Simulation summary

vdW-DF2 gives black phosphorus (P) a conventional cell volume (8 atoms) of 181.3 Å³.